Simulation summary

compound	space group	functional	calculated band gap E_g [eV]
Gd3 In5 O12	P-3m1	HSE06	2.57